Computed values

We ran r2SCAN+rVV10 on Al0.6Zr0.26Mg0.14O1.56 glass (remark: a learned potential made the glass) and found that its vibrational entropy at 300 K is 1.82 k_B per atom and its zero-point vibrational energy is 82.4 meV per atom.

When Sc<sub>8</sub>C<sub>5</sub> [C2/m, No. 12] is calculated with DFT (r2SCAN), the hull distance is 60 meV per atom, the cohesive energy is 5.96 eV atom⁻¹, the density of states at the Fermi level is 0.35 per eV per atom, the band-structure Sommerfeld coefficient γ<sub>band</sub> is 10.8 mJ/(mol K²) and the density is 3.29 g/cm³.

When Sc2AgZn2 [P4/mbm] is calculated with DFT (r2SCAN), the hull distance is 68 meV per atom, the cohesive energy is 3.08 eV atom⁻¹, the density of states at the Fermi level is 0.78 per eV per atom, the band-structure Sommerfeld coefficient γ<sub>band</sub> is 9.15 mJ/(mol K²) and the density is 5.90 g/cm³.

When La<sub>2</sub>InBi<sub>4</sub> [P-4m2, No. 115] is calculated with r2SCAN+rVV10, the hull distance is 14 meV per atom, the cohesive energy is 3.79 eV atom⁻¹, the density of states at the Fermi level is 0.26 per eV per atom, the band-structure Sommerfeld coefficient γ<sub>band</sub> is 4.27 mJ/(mol K²), the density is 8.91 g/cm³ and the formation energy with SOC is -0.736 eV atom⁻¹.